Calculated properties

K<sub>3</sub>NpZr<sub>2</sub>Te<sub>6</sub> [P-1, No. 2] by r²SCAN+rVV10 → main component V<sub>zz</sub> of the EFG tensor at Zr -2.57 ×10²¹ V/m², electric field gradient asymmetry η at the zirconium nucleus 0.04, Zr NQCC (absolute value) 10.9 MHz, highest-frequency Zr NQR line 3.28 MHz
ZnFe<sub>2</sub>F<sub>6</sub> [P2<sub>1</sub>/c, No. 14] by r²SCAN+U → main component V<sub>zz</sub> of the EFG tensor at Zn 2.77 ×10²¹ V/m², electric field gradient asymmetry η at the zinc nucleus 0.73, Zn NQCC (absolute value) 8.17 MHz, highest-frequency Zn NQR line 2.26 MHz, main component V<sub>zz</sub> of the EFG tensor at Fe 18.8 ×10²¹ V/m², electric field gradient asymmetry η at the iron nucleus 0.20
SrCo<sub>3</sub>(PO<sub>4</sub>)<sub>3</sub> [Imma, No. 74] by r²SCAN+U → main component V<sub>zz</sub> of the EFG tensor at Sr 5.27 ×10²¹ V/m², electric field gradient asymmetry η at the strontium nucleus 0.80, Sr NQCC (absolute value) 38.9 MHz, highest-frequency Sr NQR line 6.13 MHz
Ca<sub>2</sub>Ag<sub>4</sub>Zn<sub>5</sub> [Fmmm, No. 69] by r²SCAN → main component V<sub>zz</sub> of the EFG tensor at Ca 3.08 ×10²¹ V/m², electric field gradient asymmetry η at the calcium nucleus 0.00, Ca NQCC (absolute value) 3.03 MHz, highest-frequency Ca NQR line 0.650 MHz, main component V<sub>zz</sub> of the EFG tensor at Ag -6.23 ×10²¹ V/m², electric field gradient asymmetry η at the silver nucleus 0.41
Ru5GaGe4 [P4/mmm] by r²SCAN → main component V<sub>zz</sub> of the EFG tensor at Ga 0.64 ×10²¹ V/m², electric field gradient asymmetry η at the gallium nucleus 0.00, Ga NQCC (absolute value) 2.66 MHz, highest-frequency Ga NQR line 1.33 MHz
YCu2F6 [C2/m] by r²SCAN+U → main component V<sub>zz</sub> of the EFG tensor at Y -5.37 ×10²¹ V/m², electric field gradient asymmetry η at the yttrium nucleus 0.48, main component V<sub>zz</sub> of the EFG tensor at Cu -8.72 ×10²¹ V/m², electric field gradient asymmetry η at the copper nucleus 0.73, Cu NQCC (absolute value) 46.4 MHz, highest-frequency Cu NQR line 25.2 MHz
NiPtAl<sub>2</sub> [P4/mmm, No. 123] by r²SCAN → main component V<sub>zz</sub> of the EFG tensor at Ni -0.02 ×10²¹ V/m², main component V<sub>zz</sub> of the EFG tensor at Al -0.12 ×10²¹ V/m², electric field gradient asymmetry η at the aluminum nucleus 0.00, Al NQCC (absolute value) 0.426 MHz, highest-frequency Al NQR line 0.128 MHz
C24H32N2O4 [P-1] by r²SCAN+rVV10 → main component V<sub>zz</sub> of the EFG tensor at N -7.91 ×10²¹ V/m², electric field gradient asymmetry η at the nitrogen nucleus 0.04, N NQCC (absolute value) 3.91 MHz, highest-frequency N NQR line 2.97 MHz
TaNbCTe2 [P3m1] by r²SCAN+rVV10 → main component V<sub>zz</sub> of the EFG tensor at Ta -3.24 ×10²¹ V/m², electric field gradient asymmetry η at the tantalum nucleus 0.00, Ta NQCC (absolute value) 249 MHz, highest-frequency Ta NQR line 53.3 MHz, main component V<sub>zz</sub> of the EFG tensor at Nb -1.18 ×10²¹ V/m², electric field gradient asymmetry η at the niobium nucleus 0.00
KNiVO4·H2O [Pmn21] by r²SCAN+U → main component V<sub>zz</sub> of the EFG tensor at K -1.48 ×10²¹ V/m², electric field gradient asymmetry η at the potassium nucleus 0.36, K NQCC (absolute value) 2.16 MHz, highest-frequency K NQR line 1.10 MHz, main component V<sub>zz</sub> of the EFG tensor at Ni -1.39 ×10²¹ V/m², electric field gradient asymmetry η at the nickel nucleus 0.36
YMg<sub>2</sub>AgAu<sub>4</sub> [R-3m, No. 166] by r²SCAN → main component V<sub>zz</sub> of the EFG tensor at Y -2.11 ×10²¹ V/m², electric field gradient asymmetry η at the yttrium nucleus 0.00, main component V<sub>zz</sub> of the EFG tensor at Mg 1.62 ×10²¹ V/m², electric field gradient asymmetry η at the magnesium nucleus 0.00, Mg NQCC (absolute value) 7.81 MHz, highest-frequency Mg NQR line 2.34 MHz
SrCeAgSe<sub>2</sub>S [Cmcm, No. 63] by r²SCAN+rVV10 → main component V<sub>zz</sub> of the EFG tensor at Ag 1.77 ×10²¹ V/m², electric field gradient asymmetry η at the silver nucleus 0.52, main component V<sub>zz</sub> of the EFG tensor at Sr -2.55 ×10²¹ V/m², electric field gradient asymmetry η at the strontium nucleus 0.35, Sr NQCC (absolute value) 18.8 MHz, highest-frequency Sr NQR line 3.10 MHz
SrPdPt<sub>2</sub>Si<sub>2</sub> [P-3m1, No. 164] by r²SCAN → main component V<sub>zz</sub> of the EFG tensor at Sr -3.22 ×10²¹ V/m², electric field gradient asymmetry η at the strontium nucleus 0.00, Sr NQCC (absolute value) 23.8 MHz, highest-frequency Sr NQR line 3.96 MHz, main component V<sub>zz</sub> of the EFG tensor at Pd 2.48 ×10²¹ V/m², electric field gradient asymmetry η at the palladium nucleus 0.00
CaY<sub>2</sub>O<sub>4</sub> [Cmcm, No. 63] by r²SCAN → main component V<sub>zz</sub> of the EFG tensor at Ca 3.82 ×10²¹ V/m², electric field gradient asymmetry η at the calcium nucleus 0.63, Ca NQCC (absolute value) 3.76 MHz, highest-frequency Ca NQR line 0.773 MHz, main component V<sub>zz</sub> of the EFG tensor at Y -6.15 ×10²¹ V/m², electric field gradient asymmetry η at the yttrium nucleus 0.71
TlBrF<sub>2</sub> [C2/m, No. 12] by r²SCAN+rVV10 → main component V<sub>zz</sub> of the EFG tensor at F -9.27 ×10²¹ V/m², electric field gradient asymmetry η at the fluorine nucleus 0.90
Na<sub>2</sub>Ba<sub>6</sub>Mn<sub>2</sub>Ru<sub>2</sub>O<sub>17</sub> [P6<sub>3</sub>/mmc, No. 194] by r²SCAN+U → main component V<sub>zz</sub> of the EFG tensor at Na -0.41 ×10²¹ V/m², electric field gradient asymmetry η at the sodium nucleus 0.02, Na NQCC (absolute value) 1.03 MHz, highest-frequency Na NQR line 0.516 MHz, main component V<sub>zz</sub> of the EFG tensor at Mn 0.28 ×10²¹ V/m², electric field gradient asymmetry η at the manganese nucleus 0.29